Calculated properties

We ran r2SCAN on B1 C1 Co1 Pu1 [P4/nmm, #129] and found that its nearest neighbours (B–C) is 1.58 Å, its nearest neighbours (Co–B) is 2.06 Å and its nearest neighbours (Pu–C) is 2.38 Å. When Cl6 Rb1 Rh1 Tl1 [P312, #149] is calculated with r²SCAN+rVV10, the field gradient Vzz (Rh) is 0.57 ×10²¹ V/m², the field gradient's asymmetry (Rh) is 0.00, the field gradient Vzz (Cl) is 17.5 ×10²¹ V/m², the field gradient's asymmetry (Cl) is 0.68, the quadrupole coupling size (Cl) is 34.6 MHz and the highest NQR line (Cl) is 18.6 MHz. When Ge2 Li4 Mn1 Ni1 S8 [Amm2, #38] is calculated with PBEsol, the density of states within about 0.4 eV of the Fermi level is 0.366 states/eV per atom, the spin polarisation near the Fermi level is -13.85 % and the largest spin moment on one atom is 4.121 μB. We ran PBEsol on BaSeI [Immm] and found that its lowest optical phonon at the zone centre (negative if imaginary) is 37.17 cm⁻¹, its mean electronic relative permittivity is 4.358 and its long-wavelength refractive index (mean over directions) is 2.088. We ran r2SCAN on As4 Ca1 Rh6 [P-6m2, #187] and found that its percent change of axes for 1 percent of volume (a) is 0.31 and its percent change of axes for 1 percent of volume (c) is 0.38. When Tl2TbBiS4 [P2/m] is calculated with HSE06 (remark: 4f levels left out), the calculated band gap is 1.3 eV. We ran r²SCAN+rVV10 on F7 In3 Zr1 [P1, #1] and found that its electron mass (at 25° from [110]) is 0.47 m_e, its electron mass (at 17° from [1−10]) is 0.80 m_e and its electron mass (at 17° from the normal to the ab plane) is 0.92 m_e. We ran MACE-MPA-0 (machine-learned potential) on P1 Sb1 Zn1 [I212121, #24] and found that its lowest optical phonon at the zone centre (negative if imaginary) is 45.58 cm⁻¹. We ran PET-MAD-S 1.6 (machine-learned potential) on Hf1 N6 Nb2 Zr3 [P-6m2, #187] and found that its formation energy is -1.8 eV per atom. We ran MPB, on r²SCAN with the gap of HSE06 on Ca1 Ge1 Mg1 O4 [Pnma, #62] and found that its shortest wavelength at which a waveguide's dispersion is anomalous is 644 nm. We ran r2SCAN on Cl5 Li1 Na4 [C2/m, #12] and found that its calculated least direct gap is 6.12 eV. We ran r²SCAN+rVV10 with HSE06 band edges on F-43m InAs(111)A covered by P63mc CdS(0001)B and found that its valence offset (film less substrate) is -1.09 eV and its conduction offset (film less substrate) is 0.81 eV.